First-principles data

When amorphous Ta0.6Ba0.4O1.9 on a GaN substrate is calculated with r²SCAN with hybrid band edges (remark: a learned potential made the glass), the valence-edge offset (barrier for holes) is 1.325 eV.
We ran r²SCAN with HSE06 band edges on CdNb on amorphous ZrO2 (remark: a learned potential made the glass; doubtful) and found that its p-type SBH is 4.043 eV.
When the Pt3Cu/amorphous Al2O3 interface is calculated with r²SCAN with HSE06 band edges (remark: a learned potential made the glass; doubtful), the p-type SBH is 3.14 eV.
When the crystalline Nb3WC4/amorphous ZrO2 interface, with 4.5 interfacial O atoms per nm² is calculated with r²SCAN with HSE06 band edges (remark: a learned potential made the glass; doubtful), the p-type SBH is 3.838 eV.